r2SCAN meta-GGA gives Al2Ag2TeS3 (C2, No. 5) (remark: signs depend on the cell's orientation) a piezoelectric matrix element e14 (stress-charge form) of 0.01 C m⁻², a piezoelectric matrix element e16 (stress-charge form) of 0.19 C m⁻², a piezoelectric matrix element e21 (stress-charge form) of 0.39 C m⁻², a piezoelectric matrix element e22 (stress-charge form) of 0.08 C m⁻², a piezoelectric matrix element e23 (stress-charge form) of -0.17 C m⁻² and a piezoelectric matrix element e25 (stress-charge form) of -0.14 C m⁻². r2SCAN+rVV10 and r2SCAN gives AuPS2 (Pm, No. 6) (remark: signs depend on the cell's orientation) a piezoelectric matrix element e31 (stress-charge form) of 0.12 C m⁻², a piezoelectric matrix element e32 (stress-charge form) of 0.07 C m⁻², a piezoelectric matrix element e33 (stress-charge form) of 0.06 C m⁻² and a piezoelectric matrix element e35 (stress-charge form) of 0.00 C m⁻². r2SCAN meta-GGA predicts that Sr4Bi6O19 (I23) (remark: signs depend on the cell's orientation) has a piezoelectric matrix element e14 (stress-charge form) of -0.39 C m⁻². r2SCAN+rVV10 and r2SCAN gives bromine mononitrate (P2_12_12_1, No. 19) (remark: signs depend on the cell's orientation) a piezoelectric matrix element e14 (stress-charge form) of 0.00 C m⁻², a piezoelectric matrix element e25 (stress-charge form) of 0.01 C m⁻² and a piezoelectric matrix element e36 (stress-charge form) of -0.23 C m⁻².